Crystal  Space group  Case  Functional  Remark  Result  lab value
ordered Mg0.75Zn0.25Te  P-43m, no. 215  lithium-on-zinc substitution  r2SCAN+rVV10 with HSE06 band edges  further charges may be stable  emission linewidth at 300 K for electron capture by the 0 charge state 0.41 eV  -
AuAgBaF6  C2, no. 5  -  DFT-r2SCAN  -  Frohlich constant for electrons 6.76; dimensionless Fröhlich hole–phonon coupling constant 5.03; Eb (hole polaron) 134 meV; ⟨ħω_LO⟩ 25 meV  -
Al2ZnCu5  I4/mmm, no. 139  -  DFT-r2SCAN  -  zinc electric field gradient (Vzz) 0.76 ×10²¹ V/m²; ηQ(Zn) 0.00; magnitude of the Zn quadrupole coupling constant 2.25 MHz; highest pure quadrupole resonance frequency of zinc 0.676 MHz; aluminum electric field gradient (Vzz) -0.43 ×10²¹ V/m²; ηQ(Al) 0.00  -
Cu5Au  C2/m  -  DFT-r2SCAN  -  lowest optical-branch frequency at the BZ center (negative for an imaginary mode) 90.48 cm^-1  -
Fdd2 Au2O3(010) on P-4m2 InGaSb2(100) [zincblende (110)]  -  -  r2SCAN+rVV10  -  W_sep 2.22 J m-2; shortest interfacial contact distance 1.87 angstrom; interfacial dipole 1.74 eV  -
As2S3  Pna21, no. 33  -  DFT-r2SCAN  -  high-frequency dielectric constant ε∞ (r2SCAN) 6.23  As2S3 (P21/c): electronic permittivity = 7.5
In2Pd4ZrHf  P-6m2, no. 187  -  DFT-PBEsol  -  single-crystal elastic constant C33 243.7 GPa; single-crystal elastic constant C44 27.62 GPa; isotropic Poisson ratio (VRH) 0.370; longitudinal acoustic velocity (polycrystalline average) 4.484 km/s; vt (polycrystal) 2.039 km/s; θD from elastic constants 260.8 K  -
ZrY6S8  Fm-3m, no. 225  -  DFT-r2SCAN  -  average Bader volume of Y 14.9 Å^3; average Bader volume of Zr 14.9 Å^3; average Bader volume of S 28.0 Å^3  -